Calculated properties

compound; space group; method; unit cell volume [Å³]; number of formula units Z
LaOSe; Cmce, no. 64; r2SCAN meta-GGA; 504.2; 8